Computed values

Formula & Symmetry & System & Theory & Remark & Result \\
\hline
Hf(0001) on a hexagonal GaN(112̄0) substrate, lattice match 4 & - & - & r2SCAN+rVV10 & - & shortest nearest-neighbour distance across the interface 2.21 Å; interface dipole potential 0.688 eV \\
ZrMn₆GaGe₅ & P6̄m2, no. 187 & - & r²SCAN & - & elastic shear modulus 100 GPa; E-modulus 242 GPa; Poisson's ratio (μ) 0.21; density ρ 7.66 g/cm³; bulk modulus −V(∂P/∂V) 138 GPa; Ranganathan–Ostoja-Starzewski anisotropy index 0.05 \\
Zr₆RuRh₅ & Cmmm, no. 65 & 99Ru Mössbauer spectrum & r²SCAN & - & δIS (Ru, rel. to Ru metal) 0.01 mm/s; Mössbauer quadrupole coupling of ruthenium -0.08 mm/s; ruthenium electric field gradient (Vzz) -1.10 ×10²¹ V/m²; Ru quadrupolar asymmetry parameter ηQ 0.07 \\
Lu₂TiO₅ & Cmcm, no. 63 & - & r²SCAN & has imaginary modes & min. phonon freq. (imag. as negative) -106 1/cm; ω_max 813 1/cm; highest LO phonon frequency at Γ 813 1/cm \\
BaGe₇P₁₂ & R3̄, no. 148 & - & r2SCAN+rVV10 & - & formation energy per atom -0.22 eV/atom \\
CaFeSn(PO₄)₃ & R3c, no. 161 & - & r2SCAN+U & - & root mean square atomic displacement (P, ∥ c, 298 K) 0.074 Å; square root of the mean-square displacement (MSD) of P along an axis normal to c at 298 K 0.064 Å; root mean square atomic displacement (O, ∥ c, 298 K) 0.106 Å; square root of the mean-square displacement (MSD) of O along an axis normal to c at 298 K 0.112 Å \\
LiZnP(110) on a Ge(110) substrate & - & - & r2SCAN+rVV10 & - & ideal work of separation 1.77 J/m2; shortest nearest-neighbour distance across the interface 2.42 Å; interface dipole potential -1.06 eV \\
Ba₂Pd₄InSn₃ & P4̄m2, no. 115 & - & r²SCAN & - & average Bader charge of Ba 1.29 e; average Bader charge of Pd -0.83 e; average Bader charge of In 0.30 e; average Bader charge of Sn 0.15 e \\
Ra2CdRuO6 & Fm-3m & - & r²SCAN & With all its spins parallel, the crystal lies 3.7 meV per spin above this order in r2SCAN, which is far more than in the model. So its spins don't follow the model, and none of these values can be relied on & Weiss temperature 79 K \\
UCoGe & P6₃/mmc, no. 194 & - & PBEsol & - & N(E) within ~0.2 eV of EF 1.472 states/eV per atom; spin polarization ratio near the Fermi energy 53.15 %; max. atomic spin moment ms 1.163 μ_B \\
Eu2MgSi2O7 & P-421m & at 600 K & r²SCAN & - & cutoff frequency for 50% of the phonon heat transport 42 1/cm; cutoff frequency for 90% of the phonon heat transport 470 1/cm \\
CsTlFe₂Cl₈ & C2/m, no. 12 & - & r2SCAN+U+rVV10 & - & VBM-referenced center of mass of the occupied Fe 3d partial DOS -5.29 eV; Cl 3p PDOS per atom integrated over occupied states 5.5; VBM-referenced center of mass of the occupied Cl 3p partial DOS -1.51 eV \\